Calculated properties

Calculations on CuAuPt4Co2 in P4mm (ε_biax = -3% in the (110) plane) with PBEsol+DMFT yield a linear specific heat coefficient γ of 102.00 mJ/(mol K²).

With r2SCAN+rVV10, we obtain for amorphous (Ta2O5)0.724(HfO2)0.276 (remark: a learned potential made the glass) a phonon entropy at room temperature of 2.45 k_B per atom and a ZPVE of 71.3 meV atom⁻¹.

With r2SCAN+rVV10, we obtain for CaMnIn4Se8 in R3m a convex hull distance ΔE_hull of 71 meV atom⁻¹, a cohesion energy of 3.59 eV per atom, a N(EF) of 0.04 per eV per atom, an unrenormalised electronic heat capacity coefficient of 1.4 mJ/(mol K²) and a ρ of 5.25 g/cm^3.

Calculations on AgNiMg2 in P4/mmm with DFT-r2SCAN yield a convex hull distance ΔE_hull of 86 meV atom⁻¹, a cohesion energy of 2.83 eV per atom, a N(EF) of 0.43 per eV per atom, an unrenormalised electronic heat capacity coefficient of 4.04 mJ/(mol K²) and a ρ of 5.61 g/cm^3.

Calculations on BeZnCuAg3Si2Se7S in P1 with a learned potential, harmonic, on a structure that the potential relaxed and DFT didn't yield an edge ratio ν_high/ν_low of the lowest-lying vibrational band gap predicted by an ML potential (1 for a gapless spectrum) of 1.09, a zero-point energy from a machine-learned potential of 36.1 meV atom⁻¹ and a vibrational entropy at 298 K from a machine-learning potential of 560 J/(mol K).

Calculations on Zn2HfSc in P4/mmm with DFT-r2SCAN yield a convex hull distance ΔE_hull of 29 meV atom⁻¹, a cohesion energy of 3.64 eV per atom, a N(EF) of 0.69 per eV per atom, an unrenormalised electronic heat capacity coefficient of 6.48 mJ/(mol K²), a ρ of 8.16 g/cm^3 and a formation energy per atom including spin-orbit coupling of -0.302 eV per atom.

Calculations on Hf2ZrRh in P4/mmm with PBEsol+DMFT yield a linear specific heat coefficient γ of 9.268 mJ/(mol K²).

With r2SCAN+rVV10, we obtain for Bi2In3Mg4 in P-1 a convex hull distance ΔE_hull of 127 meV atom⁻¹, a cohesion energy of 2.34 eV per atom, a N(EF) of 0.39 per eV per atom, an unrenormalised electronic heat capacity coefficient of 8.28 mJ/(mol K²), a ρ of 6.38 g/cm^3 and a formation energy per atom including spin-orbit coupling of -0.071 eV per atom.